First-principles data

- vertical SnO/HfS₂ heterostructure of monolayers: r2SCAN+rVV10 interface binding energy 11.9 meV Å⁻², interlayer spacing 3.69 Å, interface dipole (ID) -0.175 eV
- vertical GaS/W₀.₂₅Mo₀.₇₅S₂ heterostructure of monolayers: r2SCAN+rVV10 interface binding energy 15.06 meV Å⁻², interlayer spacing 3.451 Å, interface dipole (ID) -0.058 eV